La$_3$InO$_6$ (space group Cmc2$_1$), Mg at the La position, Wyckoff position 8b at (0.2, 0.39, 0.04)
functional: r2SCAN with HSE06 band edges
remark: further charges may be stable
zero-phonon energy for electron capture at a centre of charge 0: 3.10 eV
avg. phonon energy (e⁻ capture at q = 0): 50 meV